DFT results

Zr2NbCN2 (P-3m1, #164) | LAK | average DOS within approximately ±0.2 eV of the Fermi level 0.301 states/eV per atom
Sr2Pb (P63/mmc, #194) | DFT (r2SCAN) | ρ_calc 5.69 g cm⁻³ | energy relative to competing phases 43 meV/atom | crystal binding energy relative to isolated atoms 2.81 eV/atom | density of states at the Fermi level 0.08 per eV per atom
VTaNb2C4 (I-4m2) | PET-OMAD-S (machine-learned potential) (remark: without LO-TO splitting) | highest Γ-point phonon frequency 683 cm^-1
TaNbO5 (Pm), +2% biaxial strain in the (001) plane | DFT-PBE (remark: doubtful) | electron effective mass m* 0.44 m₀